First-principles data

With HSE06 hybrid DFT, we obtain for langasite-type Sr3Fe3NbSi2O14 (remark: the magnetic order is undecided) a total magnetic moment per atom of 0.2 μB per atom.
With r2SCAN-L, we obtain for TiGaAl in P4/nmm, #129 (fixed HfGaAl cell) a near-Fermi-level density of states (DOS, window half-width ≈ 0.2 eV) of 0.586 states/eV per atom.
With r2SCAN meta-GGA, we obtain for Ti3IrN in Imma, #74 an abs. cross section per particle volume (small sphere in water, 400–700 nm) of 12 μm²/μm³ and an abs. cross section per particle volume (small sphere in water, 700–1350 nm) of 4.5 μm²/μm³.
With r2SCAN+U, we obtain for LaFeTeO6 in P-31c, #163 a shear modulus of elasticity of 56 GPa and an E-modulus of 148 GPa.